With DFT-HSE06, we obtain for the (0001) facet of β-Ge₃N₄ (Ge₃N₄ termination above Ge₃N₄, from the bulk band edges) a valence band maximum below the vacuum level of 6.84 eV. Calculations on the (101) facet of tetragonal Ba₆Fe₈S₁₅ (No. 87) (S termination above BaFeS₂, from the bulk band edges) with DFT-r2SCAN yield a valence band maximum below the vacuum level of 4.21 eV. With DFT-HSE06, we obtain for the (21-34) facet of rhombohedral SrCaTe₂ (No. 166) (SrCaTe₂ termination above SrCaTe₂, from the bulk band edges) a valence band maximum below the vacuum level of 4.89 eV. Calculations on the (101) surface of CuV2O6 (P-1) (ending in O over 2 O, from the bulk band edges) with DFT-r2SCAN yield a valence band maximum below the vacuum level of 7.47 eV. Calculations on the (101) surface of Ag2CuAsS4 (I-4) (ending in half a plane of Ag over S, from the bulk band edges) with DFT-HSE06 yield a valence band maximum below the vacuum level of 5.70 eV. Calculations on a film, in (10-10) orientation, of MgZn₂O₃ (~10 Å slab cut parallel to the {211} planes of the cubic parent structure) with DFT-r2SCAN yield a valence band maximum below the vacuum level of 5.25 eV. With r²SCAN+U, we obtain for the (112) facet of triclinic SrFe₂(P₂O₇)₂ (No. 2) (O termination above a half layer of O and O, from the bulk band edges) a valence band maximum below the vacuum level of 8.90 eV. With DFT-r2SCAN, we obtain for the (100) facet of tetragonal Ba₂InO₃Cl (No. 129) (8.4-Å-thick slab) a valence band maximum below the vacuum level of 4.89 eV.